ZnTlGaO4 [R3m] | PW91 | cell volume V (hexagonal axes, Z = 3) 270.9 Å³
AgCrTaO4 [P4322] | PBE+U | cell volume V (Z = 4) 385.0 Å³
Rb2MoIBr5 [I4mm] | r2SCAN+U+rVV10 | cell volume V (18 atoms) 604.3 Å³
hcp Y [P63/mmc] | SevenNet-0 (machine-learned potential) | cell volume V 65.09 Å³ | number of atoms in the cell 2
α-nickel(II) sulfide | B3LYP | cell volume V 60.96 Å³ | number of atoms in the cell 4
tetragonal Pd₃CuGa₂ [P4/mmm] | DFT-PBEsol | cell volume V (Z = 1) 82.86 Å³
NiCoSnO5 [P21/c] | r2SCAN+U+rVV10 | cell volume V (Z = 8) 634.2 Å³
triclinic Ga₁₄AlTiO₂₄ [P1] | DFT-r2SCAN | cell volume V 420.4 Å³ | number of atoms in the cell 40 | volume per atom 10.51 Å³
rhombohedral tungsten trioxide [R3̄m] | PET-OMAD-S (machine-learned potential) | cell volume V (hexagonal axes) 165.4 Å³ | number of atoms in the cell 12
ZnCN2 [R-3m] | r2SCAN+rVV10 | cell volume V (hexagonal axes) 125.6 Å³ | number of formula units Z 3
tetragonal YAg₂Si₂ [I4/mmm] | r2SCAN+rVV10 | cell volume V (10 atoms) 181.8 Å³ | volume per atom 18.18 Å³
L12 Ag₃In | DFT-PBE | cell volume V (Z = 1) 75.89 Å³ | volume per atom 18.97 Å³
NaErO2 [R-3m] | DFT-r2SCAN | cell volume V (hexagonal axes) 160.3 Å³ | number of atoms in the cell 12
orthorhombic BeZn₂S₂Se [Imm2] | DFT-PBEsol | cell volume V 220.4 Å³ | number of atoms in the cell 12 | volume per atom 18.37 Å³
orthorhombic HfTi₃O₈ [Immm] | LDA+U | cell volume V 258.1 Å³ | number of formula units Z 2
trigonal Co₂Cu [P3̄m1] | DFT-PBEsol | cell volume V 32.41 Å³ | number of atoms in the cell 3 | volume per atom 10.80 Å³
tetragonal ordered Ru₂Sb₀.₅P₀.₅ [P4mm] | DFT-r2SCAN | cell volume V (6 atoms) 91.55 Å³
orthorhombic Hf₄Fe₄Ir₂Rh₂Al₃In [Fmm2] | HSE12 | cell volume V 945.8 Å³ | number of formula units Z 4
SnGe2Si5 [P-42m] | GFN1-xTB (tight binding) | cell volume V (8 atoms) 189.0 Å³ | volume per atom 23.62 Å³
orthorhombic YZn₃ [Pnma] | DFT-r2SCAN | cell volume V (Z = 4) 288.5 Å³
triclinic RhTa₂F₁₂·2H₂O [P1̄] | r2SCAN+rVV10 | cell volume V (21 atoms) 254.7 Å³ | volume per atom 12.13 Å³
monoclinic Zr₂AlN [C2/m] | DFT-PBEsol | cell volume V 128.8 Å³ | number of atoms in the cell 8 | volume per atom 16.10 Å³
HfTiFe3Sb2 [P1] | DFT-HSE06 | cell volume V 316.9 Å³ | number of atoms in the cell 21
orthorhombic LiCa₇Y₂BiS₄F₁₆ [Cmcm] | r2SCAN+rVV10 | cell volume V (Z = 4) 1833 Å³
orthorhombic Ta₃VO₁₀ [Amm2] | DFT-r2SCAN | cell volume V (Z = 2) 456.5 Å³ | volume per atom 16.30 Å³
tetragonal Pb₂ZrHfO₆ [I4mm] | MACE-MPA-0 (machine-learned potential) | cell volume V 297.5 Å³ | number of formula units Z 2 | volume per atom 14.88 Å³
Cs2CoSe2F [P-3m1] | DFT-PBEsol | cell volume V (Z = 1) 140.4 Å³ | volume per atom 23.41 Å³
BaYCuO3 [Pnma] | DFT-r2SCAN | cell volume V 426.7 Å³ | number of formula units Z 4
K2GaBC2 [C2/m] | r2SCAN+D3(BJ) | cell volume V 346.0 Å³ | number of formula units Z 4
hexagonal VNbC₂ [P6̄m2] | DFT-r2SCAN | cell volume V 47.77 Å³ | number of atoms in the cell 4 | volume per atom 11.94 Å³
monoclinic Hf₅ZrN₆ [C2/m] | DFT-r2SCAN | cell volume V (24 atoms) 278.0 Å³ | volume per atom 11.58 Å³
triclinic cesium niobate [P1̄] | DFT-r2SCAN | cell volume V 377.4 Å³ | number of formula units Z 4